PbRe2O8 (P31m) by r²SCAN -> highest infrared-active longitudinal optical mode frequency 1015 cm-1
monoclinic zinc tungstate, Zn-site vacancy (V_Zn), in the growth limit that most favours this defect by r2SCAN with HSE06 band edges -> E_f(q = +3, E_F = E_VBM) 1.13 eV, E_f(q = +2, E_F = E_VBM) 1.71 eV, E_f(q = 0, E_F = E_VBM) 4.39 eV, E_f(q = -2, E_F = E_VBM) 6.39 eV
trigonal SrMg2P2O8 (P-3, trigonal), (10-11) face, t_film = 3.9 Å by rMS-RPBEl (remark: doubtful: it includes the strain energy of another functional's geometry) -> specific surface energy 0.44 J m⁻²
hexagonal Hf5GaSn3 (P63/mcm, hexagonal) by r2SCAN+rVV10 -> formation energy -0.57 eV atom⁻¹
rhombohedral Mg13O12(O2) (R-3, rhombohedral) by r²SCAN -> cell volume per atom 9.4 Å^3/atom
triclinic Sr2B5O9(OH)·H2O (P1, triclinic) by r²SCAN -> elastic stiffness C44 39.2 GPa, elastic stiffness C55 28.9 GPa, elastic stiffness C66 65.8 GPa, elastic stiffness C14 6.5 GPa, elastic stiffness C15 -0.9 GPa, elastic stiffness C16 -1.9 GPa
Ba2Cu2CoAmO7 (Pmmm) by r2SCAN+U -> μ_0M 0.49 T, P(E_F) 61 %
tetragonal Pd4Au5 (I4/mmm, tetragonal), (100) face, t_film = 8.5 Å by r2SCAN+D3(BJ)-ATM -> DOS within ~0.2 eV of E_F 0.748 states/eV per atom
rhombohedral Hg3VO2F6 (R-3m, rhombohedral), (0001) face by HSE06, as a correction to r2SCAN+rVV10 -> surface HSE06 ionization potential 7.87 eV, E_vac − E_CBM (HSE06, most stable face) 5.35 eV
TlCO3 (R-3) by r²SCAN -> electron effective mass 0.82 m0
monoclinic ScYAl2N4 (P2/m, monoclinic) by GGA-PBEsol (remark: doubtful) -> ε_∞ (isotropic average) 8.248, κ_l,avg (300 K) 9.799 W m-1 K-1, κ_l,avg (300 K, no isotope scattering) 9.800 W m-1 K-1, zero-frequency electronic refractive index (directional average) 2.872
monoclinic TlPF4 (C2, monoclinic) by r²SCAN -> average distance from the P site to its 4 nearest neighbors 1.702 Å
tetragonal LiGeBS4 (I-4, tetragonal) by r²SCAN -> computed smallest direct band-gap energy E_g,dir 3.30 eV
orthorhombic Mn5AgAs2 (Amm2, orthorhombic) by r2SCAN+rVV10 (remark: the magnetic order is undecided) -> largest atomic magnetic moment 4.27 Bohr magnetons, μ_0M 0.00 T, abs((N_↑ − N_↓)/(N_↑ + N_↓)) at E_F 0.00 %, energy by which FM order is favored over the best competing order -120 meV per magnetic atom
Ba2AlRuO6 (Fm-3m) by r²SCAN -> EFG V_zz (Ba) 0.31 ×10²¹ V/m², EFG asymmetry (Ba) 0.00, unsigned quadrupole coupling constant (QCC) of Ba 1.76 MHz, highest-frequency Ba NQR line 0.880 MHz, EFG V_zz (Al) -0.187 ×10²¹ V/m², EFG asymmetry (Al) 0.00
rhombohedral Sc4Pt2ZnGa (R-3m, rhombohedral) by r²SCAN -> average interband ε₂ between 800 and 2500 nm 30
zinc blende beryllium sulfide (F-43m, cubic), Bi-for-Be substitution (Bi_Be), 6.25% Bi doping by r²SCAN -> unit cell dimension a 4.976 Å, average bond length at the dopant site (4 nearest neighbors) 2.651 Å, atomic volume change ΔΩ/Ω_0 6.480 %
hexagonal MgCdSSe (P63mc, hexagonal) by AM05 -> hole effective mass (harmonic mean over directions) 0.366 m0
orthorhombic Li5NBr2 (Immm, orthorhombic) by r²SCAN -> √⟨u²⟩ per Cartesian component for Li at 0 K 0.097 Å, √⟨u²⟩ per Cartesian component for N at 0 K 0.063 Å, √⟨u²⟩ per Cartesian component for Br at 0 K 0.052 Å
tetragonal ordered Mg0.5Zn0.5Se (P-4m2, tetragonal), mobile electrons by PBEsol on HSE06 bands -> drift mobility μ_a along a at T = 300 K 450 cm²/Vs, μ_drift (∥ c, 300 K) 440 cm²/Vs
tetragonal (NH4)2VO(P2O7) (P4bm, tetragonal) by r2SCAN+U+rVV10 -> EFG V_zz (N) -0.93 ×10²¹ V/m², EFG asymmetry (N) 0.64, unsigned quadrupole coupling constant (QCC) of N 0.461 MHz, highest-frequency N NQR line 0.419 MHz, EFG V_zz (V) 8.89 ×10²¹ V/m², EFG asymmetry (V) 0.00
Ru2GaAl (P4/mmm) by r²SCAN -> small-sphere absorption in water over the 400–700 nm range 24 μm²/μm³, small-sphere absorption in water over the 700–1350 nm range 3.9 μm²/μm³
LaCuIn5 (P4/mmm) by r²SCAN -> incompressibility 59 GPa
orthorhombic LaRu2Ga5 (Immm, orthorhombic) by r²SCAN -> cell volume per atom 18.3 Å^3/atom
orthorhombic SrRhGa2 (Cmcm, orthorhombic) by r²SCAN -> Sr 4d contribution to N(E_F) in states per eV per Sr atom 0.35, Rh 4d contribution to N(E_F) in states per eV per Rh atom 0.49, Ga 4s contribution to N(E_F) in states per eV per Ga atom 0.050, Ga 4p contribution to N(E_F) in states per eV per Ga atom 0.42
monoclinic ScOsO4 (P21/c, monoclinic) by r²SCAN -> electron effective mass m_e* along the b direction 1.4 m0, electron effective mass at 2° from the c axis 1.5 m0, effective mass of conduction electrons along a direction inclined 2° to the reciprocal lattice vector a* 12 m0
La3Cu3Au (Imm2) by r²SCAN -> elastic stiffness C44 13.8 GPa, elastic stiffness C55 12.9 GPa, elastic stiffness C66 19.6 GPa
La2Co2Si2C (C2/m) by r²SCAN -> La 5d contribution to N(E_F) in states per eV per La atom 0.47, La 4f contribution to N(E_F) in states per eV per La atom 0.099, Co 3d contribution to N(E_F) in states per eV per Co atom 0.67, Si 3p contribution to N(E_F) in states per eV per Si atom 0.28, C 2p contribution to N(E_F) in states per eV per C atom 0.22
triclinic C2H4N8O6 (P-1, triclinic) by r2SCAN+rVV10 -> B/G ratio 2.58, v_l 3.61 km/s, speed of sound (transverse waves) 1.83 km/s, mean acoustic wave velocity 2.05 km/s, T_D 280 K, minimum lattice thermal conductivity 0.86 W m-1 K-1
Ti3V (Cmcm) by r²SCAN -> average net Bader charge per Ti atom 0.33 e, average net Bader charge per V atom -0.98 e
Ba2PdCu3Sn4 (P-4m2) by r²SCAN -> computed VBM–CBM gap 0.00 eV
FeSb2Se4 (C2/m) by r2SCAN+rVV10 -> ΔE_hull 40 meV/atom, atomization energy per atom 3.32 eV atom⁻¹, D_calc 5.75 g/cm^3, heat of formation with spin-orbit effects included -0.270 eV atom⁻¹